Compound, Symmetry, Theory, Result
In2MgZr, #123, r²SCAN, unscreened intraband plasma energy 4.82 eV; smallest principal value of unscreened ħω_p 4.73 eV; lowest plasmon energy 13.22 eV; absorptance averaged over the solar spectrum in the opaque limit 46 %; visible light transmittance of a 10 nm film 20 %; hyperbolic window width 0.00 eV
Pt2S6Sb, #12, r2SCAN+rVV10, unscreened intraband plasma energy 1.26 eV; smallest principal value of unscreened ħω_p 0.67 eV; lowest plasmon energy 20.71 eV; absorptance averaged over the solar spectrum in the opaque limit 63 %; visible light transmittance of a 10 nm film 37 %; hyperbolic window width 0.00 eV
MgIrPdAl, F-43m, r²SCAN, unscreened intraband plasma energy 6.17 eV; lowest plasmon energy 18.53 eV; LSPR quality factor −ε′/ε″ (λ = 633 nm) 0.68; absorptance averaged over the solar spectrum in the opaque limit 34 %; visible light transmittance of a 10 nm film 34 %; absorptive part ε2 of the interband dielectric function averaged from 800 to 2500 nm 30
Al2PdPt9, #123, r²SCAN, unscreened intraband plasma energy 4.31 eV; smallest principal value of unscreened ħω_p 3.67 eV; lowest plasmon energy 21.62 eV; LSPR quality factor −ε′/ε″ (λ = 633 nm) 0.34; absorptance averaged over the solar spectrum in the opaque limit 31 %; visible light transmittance of a 10 nm film 18 %
AgCu2O4, #88, r²SCAN, unscreened intraband plasma energy 2.05 eV; smallest principal value of unscreened ħω_p 1.60 eV; absorptance averaged over the solar spectrum in the opaque limit 56 %; visible light transmittance of a 10 nm film 30 %; hyperbolic window width 0.00 eV; absorptive part ε2 of the interband dielectric function averaged from 800 to 2500 nm 9.3
Bi4Mg4Ni5, #160, r²SCAN, unscreened intraband plasma energy 4.01 eV; smallest principal value of unscreened ħω_p 3.14 eV; lowest plasmon energy 14.30 eV; absorptance averaged over the solar spectrum in the opaque limit 46 %; visible light transmittance of a 10 nm film 32 %; hyperbolic window width 0.00 eV
N6TaY3Zr2, #12, r²SCAN, unscreened intraband plasma energy 5.62 eV; smallest principal value of unscreened ħω_p 5.39 eV; lowest plasmon energy 2.64 eV; transparency bandwidth above the plasmon resonance 0.02 eV; LSPR quality factor −ε′/ε″ (λ = 633 nm) 3.3; absorptance averaged over the solar spectrum in the opaque limit 28 %
C2CoTb, #38, r²SCAN, unscreened intraband plasma energy 2.21 eV; smallest principal value of unscreened ħω_p 2.05 eV; lowest plasmon energy 16.03 eV; absorptance averaged over the solar spectrum in the opaque limit 56 %; visible light transmittance of a 10 nm film 39 %; hyperbolic window width 0.00 eV
MgRhP, P-62m, r²SCAN, unscreened intraband plasma energy 4.37 eV; smallest principal value of unscreened ħω_p 1.69 eV; lowest plasmon energy 19.29 eV; absorptance averaged over the solar spectrum in the opaque limit 46 %; visible light transmittance of a 10 nm film 37 %; hyperbolic window width 0.77 eV
VMoB2, Pmc21, r²SCAN, unscreened intraband plasma energy 5.17 eV; smallest principal value of unscreened ħω_p 4.76 eV; LSPR quality factor −ε′/ε″ (λ = 633 nm) 0.07; absorptance averaged over the solar spectrum in the opaque limit 40 %; visible light transmittance of a 10 nm film 24 %; hyperbolic window width 0.00 eV
CSe5Ti4, #12, r²SCAN, unscreened intraband plasma energy 2.50 eV; smallest principal value of unscreened ħω_p 1.15 eV; lowest plasmon energy 20.30 eV; absorptance averaged over the solar spectrum in the opaque limit 57 %; visible light transmittance of a 10 nm film 41 %; hyperbolic window width 0.08 eV
CoCu2Pt4, #65, r²SCAN, unscreened intraband plasma energy 5.10 eV; smallest principal value of unscreened ħω_p 3.77 eV; LSPR quality factor −ε′/ε″ (λ = 633 nm) 0.53; absorptance averaged over the solar spectrum in the opaque limit 30 %; visible light transmittance of a 10 nm film 19 %; hyperbolic window width 0.00 eV
Ca2LaZn3, #65, r²SCAN, unscreened intraband plasma energy 3.31 eV; smallest principal value of unscreened ħω_p 2.92 eV; lowest plasmon energy 11.55 eV; LSPR quality factor −ε′/ε″ (λ = 633 nm) 0.45; absorptance averaged over the solar spectrum in the opaque limit 36 %; visible light transmittance of a 10 nm film 31 %
LaNb4O6, #123, r²SCAN, unscreened intraband plasma energy 3.26 eV; smallest principal value of unscreened ħω_p 2.03 eV; lowest plasmon energy 13.13 eV; absorptance averaged over the solar spectrum in the opaque limit 55 %; visible light transmittance of a 10 nm film 41 %; hyperbolic window width 0.00 eV
CaCoP, P4/nmm, r2SCAN+rVV10, unscreened intraband plasma energy 2.84 eV; smallest principal value of unscreened ħω_p 2.37 eV; lowest plasmon energy 15.96 eV; absorptance averaged over the solar spectrum in the opaque limit 46 %; visible light transmittance of a 10 nm film 37 %; hyperbolic window width 0.00 eV
Au6Cu, #123, r²SCAN, unscreened intraband plasma energy 5.98 eV; LSPR quality factor −ε′/ε″ (λ = 633 nm) 1.1; absorptance averaged over the solar spectrum in the opaque limit 27 %; visible light transmittance of a 10 nm film 38 %; hyperbolic window width 0.00 eV; absorptive part ε2 of the interband dielectric function averaged from 800 to 2500 nm 41
BaLaAu2Sb2, P63/mmc, r2SCAN+rVV10, unscreened intraband plasma energy 1.92 eV; smallest principal value of unscreened ħω_p 1.41 eV; lowest plasmon energy 11.70 eV; absorptance averaged over the solar spectrum in the opaque limit 58 %; visible light transmittance of a 10 nm film 32 %; hyperbolic window width 0.00 eV
Co2NiSi2, Pmma, r²SCAN, unscreened intraband plasma energy 4.31 eV; smallest principal value of unscreened ħω_p 2.39 eV; lowest plasmon energy 20.47 eV; LSPR quality factor −ε′/ε″ (λ = 633 nm) 0.19; absorptance averaged over the solar spectrum in the opaque limit 43 %; visible light transmittance of a 10 nm film 32 %
AgMg2N, #63, r²SCAN, unscreened intraband plasma energy 4.35 eV; smallest principal value of unscreened ħω_p 1.32 eV; lowest plasmon energy 11.62 eV; absorptance averaged over the solar spectrum in the opaque limit 40 %; hyperbolic window width 1.24 eV
Hg2CuTi-type AlMn2Ni, -, r²SCAN, unscreened intraband plasma energy 3.89 eV; lowest plasmon energy 16.00 eV; absorptance averaged over the solar spectrum in the opaque limit 49 %; visible light transmittance of a 10 nm film 29 %; absorptive part ε2 of the interband dielectric function averaged from 800 to 2500 nm 25
Ag7Au3In2, Cmmm, r²SCAN, unscreened intraband plasma energy 6.85 eV; smallest principal value of unscreened ħω_p 6.78 eV; LSPR quality factor −ε′/ε″ (λ = 633 nm) 2.5; absorptance averaged over the solar spectrum in the opaque limit 15 %; visible light transmittance of a 10 nm film 39 %; hyperbolic window width 0.00 eV
AlAu6Ba2Mg, #166, r²SCAN, unscreened intraband plasma energy 4.11 eV; smallest principal value of unscreened ħω_p 2.41 eV; lowest plasmon energy 18.95 eV; LSPR quality factor −ε′/ε″ (λ = 633 nm) 0.37; absorptance averaged over the solar spectrum in the opaque limit 39 %; visible light transmittance of a 10 nm film 30 %
AlGa5, #65, r²SCAN, unscreened intraband plasma energy 11.82 eV; smallest principal value of unscreened ħω_p 11.23 eV; lowest plasmon energy 13.97 eV; LSPR quality factor −ε′/ε″ (λ = 633 nm) 3.5; absorptance averaged over the solar spectrum in the opaque limit 7 %; visible light transmittance of a 10 nm film 8 %
Zr6AgC4, Cmcm, r²SCAN, unscreened intraband plasma energy 2.36 eV; smallest principal value of unscreened ħω_p 1.63 eV; lowest plasmon energy 16.18 eV; absorptance averaged over the solar spectrum in the opaque limit 50 %; visible light transmittance of a 10 nm film 34 %; hyperbolic window width 0.00 eV
Ca2Ni6P3, #189, r²SCAN, unscreened intraband plasma energy 2.79 eV; smallest principal value of unscreened ħω_p 2.73 eV; lowest plasmon energy 16.66 eV; LSPR quality factor −ε′/ε″ (λ = 633 nm) 0.22; absorptance averaged over the solar spectrum in the opaque limit 41 %; visible light transmittance of a 10 nm film 24 %
Pt15Zn4Sn, P4/mmm, r²SCAN, unscreened intraband plasma energy 4.26 eV; smallest principal value of unscreened ħω_p 3.05 eV; lowest plasmon energy 23.94 eV; LSPR quality factor −ε′/ε″ (λ = 633 nm) 0.16; absorptance averaged over the solar spectrum in the opaque limit 34 %; visible light transmittance of a 10 nm film 14 %
B2CLaPd2, #139, r²SCAN, unscreened intraband plasma energy 4.81 eV; smallest principal value of unscreened ħω_p 4.25 eV; lowest plasmon energy 12.22 eV; absorptance averaged over the solar spectrum in the opaque limit 49 %; hyperbolic window width 0.19 eV
Sc8Ge3Se4S, R-3m, r²SCAN, unscreened intraband plasma energy 3.52 eV; smallest principal value of unscreened ħω_p 3.40 eV; lowest plasmon energy 17.73 eV; absorptance averaged over the solar spectrum in the opaque limit 59 %; visible light transmittance of a 10 nm film 37 %; hyperbolic window width 0.00 eV
AgGa5Rh4, #123, r²SCAN, unscreened intraband plasma energy 3.98 eV; smallest principal value of unscreened ħω_p 3.88 eV; lowest plasmon energy 18.43 eV; LSPR quality factor −ε′/ε″ (λ = 633 nm) 0.30; absorptance averaged over the solar spectrum in the opaque limit 41 %; visible light transmittance of a 10 nm film 29 %
Sr3In3Al2, Cmcm, r²SCAN, unscreened intraband plasma energy 2.58 eV; smallest principal value of unscreened ħω_p 1.73 eV; lowest plasmon energy 11.14 eV; absorptance averaged over the solar spectrum in the opaque limit 44 %; visible light transmittance of a 10 nm film 19 %; hyperbolic window width 0.00 eV
Mo4Nb2TaW2, #12, r²SCAN, unscreened intraband plasma energy 7.09 eV; smallest principal value of unscreened ħω_p 6.85 eV; lowest plasmon energy 14.78 eV; LSPR quality factor −ε′/ε″ (λ = 633 nm) 0.15; absorptance averaged over the solar spectrum in the opaque limit 34 %; visible light transmittance of a 10 nm film 17 %
SrLaMg10, Pmmm, r²SCAN, unscreened intraband plasma energy 3.64 eV; smallest principal value of unscreened ħω_p 3.07 eV; lowest plasmon energy 10.09 eV; LSPR quality factor −ε′/ε″ (λ = 633 nm) 0.75; absorptance averaged over the solar spectrum in the opaque limit 30 %; visible light transmittance of a 10 nm film 24 %